Calculated properties

MgAuZn in I4mm / r2SCAN meta-GGA / maximum ρλ over the transport axes: 10.4 ×10⁻¹⁶ Ω m²
Sr2WN3 in C2/c / r2SCAN meta-GGA / maximum ρλ over the transport axes: 370 ×10⁻¹⁶ Ω m²
NiRh3B2 in C2/m / r2SCAN meta-GGA / maximum ρλ over the transport axes: 12.2 ×10⁻¹⁶ Ω m²
V5Ge3 in P6_3/mcm / r2SCAN meta-GGA / maximum ρλ over the transport axes: 33.3 ×10⁻¹⁶ Ω m² / transport spin polarization: 21 %
MoPdPt14 in P4/mmm / r2SCAN meta-GGA / maximum ρλ over the transport axes: 9.63 ×10⁻¹⁶ Ω m²
Mg2NbB6 in P6/mmm / r2SCAN meta-GGA / maximum ρλ over the transport axes: 71.4 ×10⁻¹⁶ Ω m²
Mg3ZnIn in C2/m / r2SCAN meta-GGA / maximum ρλ over the transport axes: 12.2 ×10⁻¹⁶ Ω m²
Co2RuZnN in P4/mmm / r2SCAN meta-GGA / maximum ρλ over the transport axes: 20.8 ×10⁻¹⁶ Ω m²
Ba2LaTeO6 in I4/m / r2SCAN meta-GGA / maximum ρλ over the transport axes: 44.7 ×10⁻¹⁶ Ω m² / transport spin polarization: -4 %
HfMoSi in Pnma / r2SCAN meta-GGA / maximum ρλ over the transport axes: 24.5 ×10⁻¹⁶ Ω m²
Ni5Ge3 in C2/c / r2SCAN meta-GGA / maximum ρλ over the transport axes: 15.7 ×10⁻¹⁶ Ω m²
Ca2CuP2 in C2/m / r2SCAN meta-GGA / maximum ρλ over the transport axes: 408 ×10⁻¹⁶ Ω m²
La4GeS3 in R-3m / r²SCAN+rVV10 / maximum ρλ over the transport axes: 49.6 ×10⁻¹⁶ Ω m²
palladium(III) oxide in Cmmm / r2SCAN meta-GGA / maximum ρλ over the transport axes: 60.6 ×10⁻¹⁶ Ω m² / transport spin polarization: 9 %
CaCoAuP in P4/nmm / r2SCAN meta-GGA / maximum ρλ over the transport axes: 48.7 ×10⁻¹⁶ Ω m²
Ti3MnAl2 in Cmmm / r2SCAN meta-GGA / maximum ρλ over the transport axes: 40.1 ×10⁻¹⁶ Ω m² / transport spin polarization: 30 %
Hf4GeSe5 in C2/m / r2SCAN meta-GGA / maximum ρλ over the transport axes: 71.0 ×10⁻¹⁶ Ω m²
La6FeRh2 in P2_1/c / r2SCAN meta-GGA / maximum ρλ over the transport axes: 37.5 ×10⁻¹⁶ Ω m²
V2PdGa in P4/mmm / r2SCAN meta-GGA / maximum ρλ over the transport axes: 18.0 ×10⁻¹⁶ Ω m²
Cs2UTe3O12 in R-3m / r2SCAN meta-GGA / maximum ρλ over the transport axes: 897 ×10⁻¹⁶ Ω m² / transport spin polarization: 14 %
CaMg5Au6 in P2/m / r2SCAN meta-GGA / maximum ρλ over the transport axes: 11.9 ×10⁻¹⁶ Ω m²
Ca4Pd2Al3 in C2/m / r2SCAN meta-GGA / maximum ρλ over the transport axes: 29.6 ×10⁻¹⁶ Ω m²
MgRhPd6 in P4/mmm / r2SCAN meta-GGA / maximum ρλ over the transport axes: 17.0 ×10⁻¹⁶ Ω m² / transport spin polarization: 15 %
SrLaMg2 in P4/mmm / r2SCAN meta-GGA / maximum ρλ over the transport axes: 48.4 ×10⁻¹⁶ Ω m²